ordered Cs0.5K0.5AuCl4 (C2, #5) by hybrid DFT (HSE06) -> shortest Cs–X distance (X in the first shell) 3.637 Å, maximum first-shell bond length around cesium 3.753 Å
Al1 Fe1 Hf1 Ru1 (F-43m, #216) by DFT (r2SCAN) -> orbital-resolved DOS at EF for Hf 5d (eV⁻¹ per Hf atom) 0.081, orbital-resolved DOS at EF for Fe 3d (eV⁻¹ per Fe atom) 0.38, orbital-resolved DOS at EF for Ru 4d (eV⁻¹ per Ru atom) 0.11, orbital-resolved DOS at EF for Al 3p (eV⁻¹ per Al atom) 0.062